CsMn3O4 (P-62c) by r2SCAN+U => volume of the conventional unit cell (16 atoms) 291.5 Å³, volume per atom 18.22 Å³
IrPtGe2 (Pmc21) by GGA-PBE => volume of the conventional unit cell 130.6 Å³, number of formula units Z 2
Ga3In2Sb5 (R3m) by r²SCAN => volume of the conventional unit cell (hexagonal axes) 941.5 Å³, number of formula units Z 3
Co2GeSe3 (P2_1, #4) by r²SCAN => volume of the conventional unit cell (12 atoms) 191.0 Å³